monoclinic Ir₄Mg₇La₃ [C2/m, no. 12]
functional: r²SCAN
volume-specific absorption cross-section σ_abs/V of a small sphere in H₂O (400–700 nm): 16 μm²/μm³
volume-specific absorption cross-section σ_abs/V of a small sphere in H₂O (700–1350 nm): 5.1 μm²/μm³

tetragonal Ba₄Sb₂S [I4/mmm, no. 139]
functional: PET-MAD-S 1.6 (machine-learned potential)
remark: without LO-TO splitting
highest phonon wavenumber at q = 0 (without LO–TO splitting): 286 1/cm

monoclinic USr₂Na₃S₆ [C2/m, no. 12]
functional: r2SCAN+rVV10
electric field gradient (EFG) Vzz at strontium nuclei: 2.82 ×10²¹ V/m²
quadrupole asymmetry parameter for strontium: 0.20
modulus of the strontium nuclear quadrupole coupling e²Qq/h: 20.8 MHz
maximum strontium nuclear quadrupole resonance (NQR) frequency: 3.45 MHz

tetragonal Au₄Ta [I4/m, no. 87]
functional: PBEsol+SOC
density of electronic states g(E) within roughly 0.2 eV on either side of the Fermi level: 0.717 states/eV per atom